compound & space group & case & method & remark & result \\
\hline
BaAu$_2$AsSe$_4$ & I222, #23 & - & r²SCAN+rVV10 & - & field gradient Vzz (Ba) -5.84 ×10²¹ V/m²; field gradient's asymmetry (Ba) 0.90; quadrupole coupling size (Ba) 33.4 MHz; highest NQR line (Ba) 18.8 MHz; field gradient Vzz (As) -1.14 ×10²¹ V/m²; field gradient's asymmetry (As) 0.64 \\
SrCa$_4$Mg$_5$ & P4/mmm, #123 & - & r²SCAN & - & absorption of a small sphere in water (400 to 700 nm) 35 μm²/μm³; absorption of a small sphere in water (700 to 1350 nm) 8.1 μm²/μm³ \\
KNaSO4 & P3m1 & electrons & r²SCAN+SOC & - & Seebeck coefficient at 600 K (doping 1e+18 per cm³) -507 μV/K; Seebeck coefficient at 600 K (doping 1e+19 per cm³) -311 μV/K; Seebeck coefficient at 600 K (doping 1e+20 per cm³) -134 μV/K \\
Sc4As3Se & Cmmm & - & r²SCAN & - & volume 20.4 Å³/atom \\
Sr$_3$TiFe$_2$O$_9$ & P-3m1, #164 & neutral strontium monovacancy ($\mathrm{V_{Sr}}$) (site 2 of 2), 45-atom supercell & optB88-vdW & - & density of states within about 0.4 eV of the Fermi level 0.254 states/eV per atom; spin polarisation near the Fermi level -16.49 %; net spin moment of the cell 20.52 μB; largest spin moment on one atom 3.303 μB \\
WSi$_2$N$_4$/ZrSe$_3$ vdW heterojunction & - & - & r²SCAN+rVV10 with HSE06 band edges & - & electron barrier from the lower sheet into the upper 1.61 eV \\
Hf$_2$TiSe$_6$ & C2/m, #12 & - & HSE06+D3 & - & volume 24.5 Å³/atom \\
RuRh$_5$Al$_6$ & Immm, #71 & - & r²SCAN & - & energy of formation -1.13 eV/atom \\
LaZrSbO6 & P312 & - & r²SCAN & - & energy of formation -2.92 eV/atom \\
F-43m BeSe(111)B on P21/m V2O5(001), fit 2 & - & - & r²SCAN+rVV10 & - & work of separation 0.891 J/m²; shortest distance across 1.55 Å; interface dipole -1.04 eV \\
Sr$_2$TiGeO$_6$ & Fm-3m, #225 & - & OFR2 & doubtful & mean electron mass 1.56 m_e \\
SrLaBi$_2$S$_6$(010) surface & P2$_1$/c, #14 & S termination above S (out of BiS), Bi (out of BiS) and S, from the bulk band edges & r²SCAN+rVV10 & - & surface electron affinity 3.97 eV \\
CrIrTeO$_6$ & P4$_2$nm, #102 & temperature: 300 & r²SCAN & without scattering by spins & lattice thermal conductivity in its best direction at 300 K by the Boltzmann equation in r2SCAN 22.47 W/(m K); mean lattice thermal conductivity with one isotope of each element at 300 K by the Boltzmann equation in r2SCAN 19.47 W/(m K); lattice thermal conductivity along a at 300 K by the Boltzmann equation in r2SCAN 17.68 W/(m K); lattice thermal conductivity along b at 300 K by the Boltzmann equation in r2SCAN 17.68 W/(m K); lattice thermal conductivity along c at 300 K by the Boltzmann equation in r2SCAN 22.47 W/(m K) \\
CsNaZn$_2$P$_2$ & P-3m1, #164 & - & r²SCAN & - & mean electron mass 0.48 m_e \\
Na3VSiO4(BO3) & P21/m & - & r²SCAN+U & - & mean electron mass 12.00 m_e \\
Sr$_3$Mg$_4$Sn$_4$ & Immm, #71 & 119Sn Mössbauer resonance & r²SCAN & - & mean isomer shift against CaSnO3 or SnO2 1.81 mm/s \\
CaMnO$_3$(010) covered by hexagonal GaN(11-20) & - & - & r²SCAN+rVV10 & - & work of separation 3.31 J/m²; shortest distance across 1.92 Å; interface dipole -1.15 eV \\
HfNiRhAu & Pmmm, #47 & - & r²SCAN & - & states at the Fermi level 0.14 per eV per atom \\
Tl2HI2 & C2/m & - & r²SCAN+rVV10 & - & distance to the next valence band 0.01 eV \\
CoVSe$_4$ & Pmn2$_1$, #31 & - & r²SCAN+rVV10 & - & mean Bader basin volume (Co) 10.0 Å³; mean Bader basin volume (V) 9.3 Å³; mean Bader basin volume (Se) 24.2 Å³ \\
Ca$_3$Al$_2$Sb$_4$ & I-42d, #122 & - & HSE & - & volume 28.7 Å³/atom \\
Y$_2$RuO$_5$ & P6$_3$/mmc, #194 & - & r²SCAN & - & net moment 0.00 μB/atom \\
FeRuTe₄ & P2/m & valence-band holes & r²SCAN+SOC & The undoped crystal's own electrons and holes change the coefficient by 10 μV/K or more up to 10¹⁹ per cm³ at 600 K and up to 10²⁰ at 900 K, and the second set's often at heavier doping and lower temperature too. Those values hang on the gap, and on giving electrons and holes the same relaxation time. r2SCAN usually makes a gap too narrow & Seebeck coefficient at 900 K (doping 1e+18 per cm³) 52 μV/K; Seebeck coefficient at 900 K (doping 1e+19 per cm³) 125 μV/K; Seebeck coefficient at 900 K (doping 1e+20 per cm³) 219 μV/K; Seebeck coefficient at 900 K (doping 1e+21 per cm³) 109 μV/K \\
Hf$_4$Fe$_2$Sn$_5$ & P2/m, #10 & - & r²SCAN & - & states at the Fermi level 0.40 per eV per atom \\
Li$_2$NiP$_2$O$_7$ & P2$_1$, #4 & - & r²SCAN+U shifted to the HSE06 gap & - & refractive index at 589 nm (nearly perpendicular to the ab plane) 1.61; refractive index at 589 nm (along b) 1.62; refractive index at 589 nm (at 10° from a) 1.62 \\
RbPBr$_6$ & C2/m, #12 & biaxially strained by +3% in the (001) plane & HSE & - & longest distance from Br to its first shell of neighbours 2.356 Å; strain normal to the (001) plane -0.729 % \\
LaAu$_6$Al$_3$ & P1, #1 & - & r²SCAN & - & colour CIELAB (L*) 82; colour CIELAB (a*) 1; colour CIELAB (b*) 4; colour CIELAB (C*) 4 \\
AcInO3 & Imma & - & r²SCAN & - & energy of formation -2.77 eV/atom \\
YAuO2 & P63/mmc & +1.5% uniaxial strain along [11-20] & GGA-PBEsol & - & volume 16.3 Å³/atom \\
K$_3$Bi$_2$ScS$_6$ & C2/m, #12 & - & HSE & - & calculated least direct gap 2.66 eV; calculated band gap with spin-orbit coupling 2.05 eV; calculated least direct gap with spin-orbit coupling 2.09 eV \\
ScCr2Co & Cm & - & r²SCAN & the magnetic order is undecided & net moment 0.00 μB/atom \\
C$_{12}$H$_{19}$N$_5$O$_2$ & P-1, #2 & - & r²SCAN+rVV10 & - & volume 7.8 Å³/atom \\